Calculated properties

PBEsol predicts that infinite-layer CuO2Sr (P4/mmm) has a conventional cell volume (4 atoms) of 52.06 Å³ and a volume per atom of 13.01 Å³.